Within r2SCAN, for the best-conducting or the mean polarisation, tetragonal BaIn$_{3}$Ge (I4mm, No. 107) is found to have a lowest plasmon energy (best-conducting or mean polarization) of 10.97 eV. Within r2SCAN, for the best-conducting or the mean polarisation, CaAl4 (I4/mmm) (wavelength: 260, thickness: 10) (remark: above a zero of ε1 at 1.46 eV that is too damped to count) is found to have a lowest plasmon energy (best-conducting or mean polarization) of 13.48 eV. orthorhombic MgPdZn (Pnma, No. 62) was studied in r2SCAN, for the best-conducting or the mean polarisation, where its lowest plasmon energy (best-conducting or mean polarization) equals 11.37 eV. Within r2SCAN, for the best-conducting or the mean polarisation, tetragonal BaSrNb$_{2}$O$_{6}$ (P4/mmm, No. 123) is found to have a lowest plasmon energy (best-conducting or mean polarization) of 2.19 eV. rhombohedral Ca$_{2}$MgAl$_{3}$ (R-3m, No. 166) was studied in r2SCAN, for the best-conducting or the mean polarisation, where its lowest plasmon energy (best-conducting or mean polarization) equals 12.44 eV. Within PBEsol, for the best-conducting or the mean polarisation, cubic PtGaSi (F-43m, No. 216) (wavelength: 633, thickness: 10) is found to have a lowest plasmon energy (best-conducting or mean polarization) of 17.80 eV. BaPd2Sb2 (I4/mmm) was studied in r2SCAN+rVV10, for the best-conducting or the mean polarisation, where its lowest plasmon energy (best-conducting or mean polarization) equals 11.50 eV. Within r2SCAN, for the best-conducting or the mean polarisation, trigonal KNb$_{3}$S$_{6}$ (P-3m1, No. 164) (wavelength: 555, thickness: 200) (remark: above a zero of ε1 at 1.28 eV that is too damped to count) is found to have a lowest plasmon energy (best-conducting or mean polarization) of 8.22 eV. tetragonal gold dioxide (P4$_{2}$/mnm, No. 136) was studied in r2SCAN, for the best-conducting or the mean polarisation, where its lowest plasmon energy (best-conducting or mean polarization) equals 8.39 eV. YMgPd (P-62m) was studied in r2SCAN, for the best-conducting or the mean polarisation, where its lowest plasmon energy (best-conducting or mean polarization) equals 11.77 eV. Ti2O3F (C2/m) was studied in r2SCAN+rVV10, for the best-conducting or the mean polarisation, where its lowest plasmon energy (best-conducting or mean polarization) equals 1.86 eV. orthorhombic MgHgCd (Pnma, No. 62) was studied in r2SCAN, for the best-conducting or the mean polarisation, where its lowest plasmon energy (best-conducting or mean polarization) equals 8.40 eV.